Compound; Space group; Method; Result
MgO; P42/mnm; MACE-MPA-0 (machine-learned potential); "unit-cell volume 101.6 Å³; number of formula units Z 4"
cadmium copper oxide CdCu3O4; Pm, monoclinic; PET-OMat-S (machine-learned potential); "unit-cell volume 100.1 Å³; number of formula units Z 1"
ordered RuSi0.5Ge0.5; P-3m1, trigonal; optPBE-vdW; unit-cell volume (12 atoms) 162.4 Å³
barium strontium calcium oxide BaSr3CaO5; Cm, monoclinic; DFT (PBEsol); "unit-cell volume 339.1 Å³; number of formula units Z 2"
RuAl intermetallic; P42/mmc, tetragonal; optPBE-vdW; unit-cell volume (8 atoms) 115.0 Å³
GeSnC; I41md, tetragonal; MACE-MPA-0 (machine-learned potential); "unit-cell volume 215.9 Å³; number of atoms in the cell 12; volume per atom 17.99 Å³"
yttrium manganese germanide YMnGe3; P63/mmc, hexagonal; r2SCAN meta-GGA; "unit-cell volume 187.0 Å³; number of atoms in the cell 10"
C4H8BNaO4; C2/c; r2SCAN+rVV10; unit-cell volume (72 atoms) 619.9 Å³
Zn4GaAlAs2Se4; Pm, monoclinic; r2SCAN meta-GGA; "unit-cell volume 273.2 Å³; number of formula units Z 1"
Pt5NiGe4; Amm2; DFT (PBEsol); "unit-cell volume 309.7 Å³; number of atoms in the cell 20"
Ba2LaTaO6; Pmm2; MACE-MPA-0 (machine-learned potential); "unit-cell volume 189.4 Å³; number of atoms in the cell 10"
MgSb2SiTe6; P-3, trigonal; r2SCAN+rVV10; "unit-cell volume 1254 Å³; number of atoms in the cell 40"
RuPt2 intermetallic; I4/mmm, tetragonal; MS0; "unit-cell volume 85.50 Å³; number of formula units Z 2"
CoRu7 intermetallic; Fm-3m, cubic; HISS; unit-cell volume (32 atoms) 407.3 Å³
alpha-GaO(OH); Pnma; r2SCAN meta-GGA; "unit-cell volume (Z = 4) 131.2 Å³; volume per atom 8.200 Å³"
lithium iron fluoride Li2FeF4; C2, monoclinic; r2SCAN+U; "unit-cell volume 165.1 Å³; number of formula units Z 2"